When Zn₂AuCu₆ in C2/m is calculated with DFT-r2SCAN, the formation energy per atom is -0.08 eV/atom. We ran revTPSS on PbSi₅ in C2/m (remark: doubtful: it includes the strain energy of another functional's geometry) and found that its formation energy per atom is 0.22 eV/atom. When MoO₅Te in Cc is calculated with DFT-r2SCAN, the formation energy per atom is -1.59 eV/atom. When tungsten diarsenide in P6₄22 is calculated with DFT-HSE06, the formation energy per atom is 0.41 eV/atom. When ordered Rb₀.₅Li₁.₅S in C2/m is calculated with SevenNet-0+D3(BJ) (machine-learned potential), the formation energy per atom is -1.35 eV/atom. When Ni10Ga6B in P-31m is calculated with DFT-r2SCAN, the formation energy per atom is -0.31 eV/atom. When ZnSrSi in P6₃/mmc is calculated with r2SCAN-L, the formation energy per atom is -0.50 eV/atom. We ran OFR2 on ZnRhIrTi in F4̄3m (remark: doubtful: it includes the strain energy of another functional's geometry) and found that its formation energy per atom is -0.77 eV/atom. When PdPtH6 in R-3 is calculated with r2SCAN+rVV10+SOC, the formation energy per atom is 0.09 eV/atom. We ran DFT-r2SCAN on IrMgNaO₄ in Imma and found that its formation energy per atom is -1.67 eV/atom. We ran r2SCANh on Zn₃₂O₁₆TeS₁₅ in I4̄ and found that its formation energy per atom is -1.25 eV/atom. We ran DFT-r2SCAN on FeY₃ in Cmcm and found that its formation energy per atom is 0.10 eV/atom. We ran r2SCAN+rVV10 on La3P2Te in Immm and found that its formation energy per atom is -1.86 eV/atom. We ran r2SCAN+U on a random substitutional alloy of SrMoₓCo₁₋ₓO₃ (x = 0.5) in Pm3̄m and found that its formation energy per atom is -2.43 eV/atom. We ran DFT-r2SCAN on Re₃Gd₂Si₅ in P4/mnc and found that its formation energy per atom is -0.60 eV/atom. When AgCo2BO4 in I-42m is calculated with DFT-r2SCAN (remark: not the ground state), the formation energy per atom is -1.39 eV/atom. We ran r2SCAN+rVV10 on C₁₈H₁₂Dy₂O₁₄ in P1̄ and found that its formation energy per atom is -0.99 eV/atom. We ran DFT-r2SCAN on Al₃Cu₂NiZr₂Y in Amm2 and found that its formation energy per atom is -0.53 eV/atom. We ran r2SCAN+rVV10 on BaLaAuTeS2 in Cmcm and found that its formation energy per atom is -1.73 eV/atom. We ran DFT-PBEsol on ZnRuBa₂O₆ in Fm3̄m (remark: not the ground state) and found that its formation energy per atom is -1.93 eV/atom. We ran DFT-r2SCAN on PtNb₂Ti₅ in I4/mmm and found that its formation energy per atom is -0.26 eV/atom. When Ir₅Mg₂SiB₂ in P4/mbm is calculated with DFT-r2SCAN, the formation energy per atom is -0.65 eV/atom. When Al₃Fe₄Si in I4/mmm is calculated with DFT-r2SCAN, the formation energy per atom is -0.19 eV/atom. When VGa₂Br₈ in C2/m is calculated with r2SCAN+U+rVV10, the formation energy per atom is -1.00 eV/atom.